Computed values

r2SCAN+rVV10 shifted to the HSE06 gap gives C14H12N2O6Zn (C2/c) a 589 nm refractive index for polarization 40° off the c-axis of 1.89, a RI at 589 nm (vibration direction 39° from a) of 2.05 and an index of refraction along b at a wavelength of 589 nm of 2.06.
r2SCAN+rVV10 shifted to the HSE06 gap gives triclinic C₁₂H₃₂Br₂CuO₁₀ (P1̄) a refractive index at 589 nm for light polarized almost perpendicular to the bc plane of 1.57, a 589 nm refractive index for polarization 4° off the c-axis of 1.58 and a RI at 589 nm (vibration direction 20° from b) of 1.69.
r2SCAN+rVV10 shifted to the HSE06 gap gives KMnPuTe3 (P21/m) a RI at 589 nm (vibration direction 37° from a) of 2.48, a 589 nm refractive index for polarization 52° off the c-axis of 2.93 and an index of refraction along b at a wavelength of 589 nm of 3.10.
r2SCAN shifted to the HSE06 gap predicts that tetragonal BaZnH₄ (I4₁/amd) has a n_o(589 nm) of 2.10 and a refractive index at 589 nm for light polarized along c of 2.08.
r2SCAN+U shifted to the HSE06 gap predicts that Sr4Fe3IrO12 (P4/m) has a n_o(589 nm) of 3.08 and a refractive index at 589 nm for light polarized along c of 2.63.
r2SCAN+rVV10 shifted to the HSE06 gap gives tetragonal Ag₄ZrSe₄ (I4̄2m) a n_o(589 nm) of 2.90 and a refractive index at 589 nm for light polarized along c of 2.88.
r2SCAN+rVV10 shifted to the HSE06 gap predicts that orthorhombic NaHgCl₃ (sodium trichloromercurate) (Pnma) has a refractive index n along [100] at λ = 589 nm of 1.81, an index of refraction along b at a wavelength of 589 nm of 1.77 and a refractive index at 589 nm for light polarized along c of 1.95.
r2SCAN shifted to the HSE06 gap gives Rb3YF6 (I4/mmm) a n_o(589 nm) of 1.38 and a refractive index at 589 nm for light polarized along c of 1.39.